Calculated properties

compound & space group & method & result \\
\hline
LiGdMnO$_{3}$ & Cmcm & r2SCAN+U & volume 12.0 Å³ per atom \\
BaB$_{2}$ZrS$_{3}$O$_{3}$ & P1 & hybrid DFT (HSE06) & bulk modulus 52 GPa \\